DFT results

| formula | space group | theory | result |
|---|---|---|---|
| Li3Co2GaO6 | P-3m1 | r²SCAN+U | conventional cell volume 98.76 Å³; number of formula units Z 1 |
| fluorite-type lanthanum dihydride | - | GGA-PBE | cell volume 181.4 Å³; number of atoms in the cell 12 |
| Ca3Cu2Zn | P4/mmm | r²SCAN | volume of the unit cell (Z = 1) 136.9 Å³ |
| BaPt4In6 | I-42m | PET-OMat-S (machine-learned potential) | unit cell volume (22 atoms) 520.7 Å³; volume per atom 23.67 Å³ |